Simulation summary

1. VRh7 (Fm-3m, no. 225): HISS unit-cell volume (32 atoms) 423.2 Å³, volume per atom 13.22 Å³
2. MgZn2SbS4 (I-42m, no. 121): DFT-HSE06 unit cell volume (16 atoms) 372.8 Å³, volume per atom 23.30 Å³
3. Tb2MnC4 (Ibam, no. 72): DFT-r2SCAN unit cell volume (28 atoms) 377.2 Å³
4. K2CuPtO4 (Cmmm, no. 65): DFT-r2SCAN unit-cell volume 218.9 Å³, number of atoms in the cell 16